Calculated properties

| Compound | Symmetry | Case | Method | Energy relative to the R3 ordering with 100% unlike pairs [meV per atom] |
|---|---|---|---|---|
| Mg₂YAsO₆ | R3, rhombohedral | R3 configuration, 54% heteroatomic pairs | mBEEF | -28.19 |